Formula & Space group & Method & Ca 3d PDOS at E$_F$ (states/eV/Ca atom) & Pt 5d PDOS at E$_F$ (states/eV/Pt atom) & B 2p PDOS at E$_F$ (states/eV/B atom) \\
\hline
CaPt$_6$B$_4$ & No. 164 & r2SCAN & 0.052 & 0.26 & 0.27 \\